r²SCAN predicts that beta-TiFeH [Pmma] has a formation energy from the elements of -0.26 eV per atom.
optB88-vdW predicts that Mo2RuAg [P4mm] (remark: doubtful: it includes the strain energy of another functional's geometry) has a formation energy from the elements of 0.39 eV per atom.
r²SCAN+rVV10 predicts that 2H-MoS2 [P63/mmc] has a formation energy from the elements of -0.99 eV per atom. When it is measured, the formation enthalpy is -276.1 kJ/mol (single crystal, 298 K).
r²SCAN predicts that MgTi2CoIr2Ga2 [P-4m2] has a formation energy from the elements of -0.65 eV per atom.
r²SCAN+rVV10 predicts that C10H6F4O4 [P21/c] has a formation energy from the elements of -0.65 eV per atom.
r²SCAN predicts that Sr6MgAl [I4/mmm] has a formation energy from the elements of -0.04 eV per atom.
r²SCAN predicts that Sc3Zn2Si3 [Cmcm] has a formation energy from the elements of -0.61 eV per atom.
r²SCAN gives Pd5AlP [P4/mmm] a formation energy from the elements of -0.68 eV per atom.
r²SCAN+rVV10 gives Tl2SmP2S7 [C2/c] a formation energy from the elements of -0.90 eV per atom.
r²SCAN+U predicts that NiCrO(PO4) [C2/c] has a formation energy from the elements of -2.20 eV per atom.
r²SCAN predicts that AgThPa2N5 [R3m] has a formation energy from the elements of -1.47 eV per atom.
r²SCAN+rVV10 predicts that NbSe2S [P21/m] has a formation energy from the elements of -0.84 eV per atom.
PET-MAD-S 1.6 (machine-learned potential) gives LiTlZnSe2 [C2/m] a formation energy from the elements of -0.90 eV per atom.
r²SCAN+U predicts that RaCoF6 [P-1] has a formation energy from the elements of -2.77 eV per atom.
GAM gives ordered Cu2Sn0.5Si0.5S3 [Cm] (remark: doubtful: it includes the strain energy of another functional's geometry) a formation energy from the elements of -0.25 eV per atom.
r²SCAN gives EuVO2(SeO3)2 [P-1] a formation energy from the elements of -1.86 eV per atom.
r²SCAN predicts that HfTa14Nb [Cmmm] has a formation energy from the elements of 0.03 eV per atom.
r²SCAN predicts that AgRhSe2 [P63/mmc] has a formation energy from the elements of -0.36 eV per atom.
PET-OMat-S (machine-learned potential) gives Mo3Ir2Ni [P-6m2] a formation energy from the elements of -0.08 eV per atom.
PBEsol predicts that Ti3IrNi3Si5 [R3m] has a formation energy from the elements of -0.54 eV per atom.
r²SCAN+rVV10 gives KLiReBr6 [P-31c] a formation energy from the elements of -1.05 eV per atom.
LDA predicts that In2Cu5Ir5 [P2/m] (1 + 1 superlattice) (remark: doubtful: it includes the strain energy of another functional's geometry) has a formation energy from the elements of 0.38 eV per atom.
r²SCAN gives Eu3Si2S8 [R-3c] a formation energy from the elements of -1.58 eV per atom.
HSE06 predicts that HfZrCoAs [P21/m] (remark: doubtful: it includes the strain energy of another functional's geometry) has a formation energy from the elements of -0.74 eV per atom.
r²SCAN+rVV10 predicts that Hg3MnTe4 [P-43m] has a formation energy from the elements of -0.25 eV per atom.
PBEsol gives Ti2CoIr2CuGa2 [P-4m2] a formation energy from the elements of -0.58 eV per atom.
r²SCAN predicts that ZrHg2In [P4/mmm] has a formation energy from the elements of -0.25 eV per atom.
optB86b-vdW predicts that EuTiO3 [Pm-3m] has a formation energy from the elements of -3.38 eV per atom.
PBEsol gives MnAu4Zn3 [I4/mmm] a formation energy from the elements of -0.17 eV per atom.
r²SCAN gives SrCa2PuO6 [R3] a formation energy from the elements of -3.06 eV per atom.
r²SCAN predicts that MnAg3Au4 [I4/mmm] has a formation energy from the elements of -0.13 eV per atom.
HSE06 gives SnPtO4 [P2/m] (remark: doubtful: it includes the strain energy of another functional's geometry) a formation energy from the elements of -1.11 eV per atom.